Crystal  Symmetry  Method  Result
CsTiCl₃  C2/m, no. 12  r2SCAN+U+rVV10  cesium phonon band centre 52 1/cm; titanium phonon band centre 205 1/cm; chlorine phonon band centre 162 1/cm
W₂Ga₅  P4/mbm, no. 127  r2SCAN  tungsten phonon band centre 136 1/cm; gallium phonon band centre 157 1/cm
Tl2TiO3  Pnma  r2SCAN  thallium phonon band centre 59 1/cm; titanium phonon band centre 347 1/cm; oxygen phonon band centre 374 1/cm
VW₃Se₈  P6̄m2, no. 187  r2SCAN+rVV10  mean vibrational frequency 191 1/cm; TD derived from the average phonon frequency 366 K; largest phonon DOS gap 0 1/cm; zero-point vibrational energy 35.4 meV per atom; cV(298 K) 0.224 J/g·K
Y₃MnO₆  Cmc2₁, no. 36  r2SCAN+U  yttrium phonon band centre 192 1/cm; manganese phonon band centre 251 1/cm; oxygen phonon band centre 403 1/cm
HfCoP  Pnma  r2SCAN  mean vibrational frequency 234 1/cm; TD derived from the average phonon frequency 449 K; largest phonon DOS gap 69 1/cm; zero-point vibrational energy 43.5 meV per atom; cV(298 K) 0.247 J/g·K
Cr₂₃C₆  Fm3̄m, no. 225  r2SCAN  chromium phonon band centre 246 1/cm; carbon phonon band centre 517 1/cm
HfSi₂O₆  C2/c, no. 15  r2SCAN  hafnium phonon band centre 166 1/cm; silicon phonon band centre 595 1/cm; oxygen phonon band centre 521 1/cm
BaSi2O5  Pnma  r2SCAN  barium phonon band centre 94 1/cm; silicon phonon band centre 598 1/cm; oxygen phonon band centre 500 1/cm